Computed values

C incorporated on the O sublattice next to interstitial Li in monoclinic HfO2 was studied in HSE06, where its E_b for C_O× + Li_i• -> (C_O-Li_i)• (isolated defects minus complex) equals 0.48 eV, its E_b for C_O′ + Li_i• -> (C_O-Li_i)× (isolated defects minus complex) equals 0.70 eV and its E_b for C_O′′ + Li_i• -> (C_O-Li_i)′ (isolated defects minus complex) equals 0.84 eV.
Al on Ga's site next to Be on Ga's site in beta-Ga2O3 (C2/m) was studied in r²SCAN, where its E_b for Al_Ga× + Be_Ga• -> (Al_Ga-Be_Ga)• (isolated defects minus complex) equals 0.01 eV, its E_b for Al_Ga× + Be_Ga× -> (Al_Ga-Be_Ga)× (isolated defects minus complex) equals -0.01 eV and its E_b for Al_Ga× + Be_Ga′ -> (Al_Ga-Be_Ga)′ (isolated defects minus complex) equals -0.02 eV.
Within HSE06, As incorporated on the Ge sublattice next to Sb incorporated on the Ge sublattice in argutite (GeO2) is found to have an E_b for Fermi level at the valence band maximum (isolated defects minus complex) of -0.33 eV, an E_b for Fermi level in the middle of the gap (isolated defects minus complex) of -0.33 eV, an E_b for Fermi level at the conduction band minimum (isolated defects minus complex) of 0.47 eV and an E_b for neutral defects (isolated defects minus complex) of 0.73 eV.
Within HSE06, Sc on Ga's site next to interstitial Ga in wurtzite GaN (P63mc) (remark: the host may rearrange around Sc_Ga–Ga_i(-1)) is found to have an E_b for Fermi level at the conduction band minimum (isolated defects minus complex) of 0.80 eV.
Within HSE06, Hf incorporated on the Zr sublattice next to Mg incorporated on the Zr sublattice in monoclinic ZrO2 (#14) (remark: the host may rearrange around Hf_Zr–Mg_Zr(+1); the host may rearrange around Mg_Zr(+1)) is found to have an E_b for Hf_Zr× + Mg_Zr• -> (Hf_Zr-Mg_Zr)• (isolated defects minus complex) of 0.00 eV.